[r²SCAN+U] ilmenite-type MnGeO3 in R-3, at 300 K: heat-carrier mean free path (median) = 54 nm, median speed of heat-carrying phonons = 3.9 km s⁻¹, median heat-carrier lifetime = 12 ps
[r²SCAN+rVV10] ScAc2Rb3S6 in C2/m: formation enthalpy = -2.09 eV/atom
[r2SCAN] IrLiF5 in C2/c: cell volume per atom = 12.9 Å3/atom
[derived from HSE06, and from the study of doping limits (r²SCAN, against HSE06's band edges)] Sc3Ag4YS8 in P3m1: width of the Fermi-level window between the doping limits = 0.47 eV
[evGW0@PBEsol] PbTlCl3 in Pnma: calculated band gap = 4.13 eV
[r2SCAN] PbRhSr in C2/m: DOS(E_F) (with SOC) = 0.45 per eV per atom
[r2SCAN] LiBe2AlSe4 in I-42m: m* of holes parallel to the (001) plane = 0.75 m₀, c-axis hole effective mass = 0.98 m₀
[r²SCAN+U] PuSrRb2O4 in P2/m: 2p-projected electron count per O site in the occupied bands = 5.0, mean energy of the filled oxygen 2p states measured from the valence band edge = -2.14 eV
[r²SCAN+rVV10] TiN(001) bonded to β-gallia-structured Ga2O3(100): metal–substrate distance = 2.49 angstrom
[LDA] PdSiS4 in P-1: cell volume per atom = 17.5 Å3/atom
[r²SCAN+rVV10] SnY4Sb2Se in P2/m, tin-119 Mössbauer spectra: isomeric shift of Sn referred to CaSnO3 or SnO2 = 1.92 mm/s, QS(Sn) = 0.20 mm/s, principal component of the electric field gradient at the tin site = -2.22 ×10²¹ V/m², asymmetry parameter η of the Sn EFG tensor = 0.83
[DD-RSH-CAM] AlInCu2Te4 in I-42m, N at the Te position (N_Te): acceptor ionization energy (1-/0) = 0.05 eV, acceptor level (1-/0) below E_c = 1.43 eV